First-principles data

Compound  Space group  Theory  Result
In2Ga4PAs5  Pmm2  HSE06  cell volume V 290.6 Å³; number of atoms in the cell 12
MgCu2SiSe4  Pmn21  PET-OMat-S (machine-learned potential)  volume of the unit cell 360.0 Å³; number of formula units Z 2
SrCaZr2O6  P4/mmm  MACE-MPA-0 (machine-learned potential)  cell volume (10 atoms) 145.9 Å³; volume per atom 14.59 Å³
Sr2Pd2Cu  Immm  r2SCAN  unit cell volume (10 atoms) 231.3 Å³; volume per atom 23.13 Å³
YScIn2N4  P4/mmm  HSE06  volume of the unit cell (8 atoms) 102.3 Å³
YCd4SbO4  P4/mmm  SevenNet-l3i5 (machine-learned potential)  unit cell volume (10 atoms) 186.6 Å³; volume per atom 18.66 Å³
La3CoSn  P-1  r2SCAN  volume of the unit cell (Z = 2) 289.4 Å³
AlTiNS2  P-6m2  r²SCAN+rVV10  volume of the conventional unit cell (5 atoms) 77.70 Å³; volume per atom 15.54 Å³